Computed values

PBE0 run on wurtzite InN (P63mc) finished: volume of the conventional unit cell = 61.72 Å³, number of atoms in the cell = 4
PET-OMat-S (machine-learned potential) run on La2AgAuSn4 (Amm2, #38) finished: volume of the conventional unit cell = 420.4 Å³, number of atoms in the cell = 16, volume per atom = 26.28 Å³
PBEsol+U+SOC run on Cd4SSe2Te (P-4m2, #115) finished: volume of the conventional unit cell (8 atoms) = 228.8 Å³
r2SCAN run on HfRuN (P4/nmm, #129) finished: volume of the conventional unit cell (Z = 2) = 75.29 Å³, volume per atom = 12.55 Å³
r²SCAN+rVV10 run on Cs2BaSrAsSb (Pmm2, #25) finished: volume of the conventional unit cell = 275.7 Å³, number of formula units Z = 1
r2SCAN run on V2Rh3Si (Cmmm, #65) finished: volume of the conventional unit cell (24 atoms) = 320.4 Å³
r2SCAN run on Hf2Zr2Co2In5 (P2/m) finished: volume of the conventional unit cell = 220.8 Å³, number of formula units Z = 1, volume per atom = 20.07 Å³
LDA run on LaPtBiO6 (P312) finished: volume of the conventional unit cell (9 atoms) = 127.0 Å³